Computed values

With r²SCAN + spin-orbit coupling, we obtain for LiScVCl6 (P-31c, no. 163) an orbital moment μ_L of V for spins parallel to the c axis of -0.024 μB and an orbital magnetic moment of vanadium with spins along [1 −1 0] of -0.023 μB.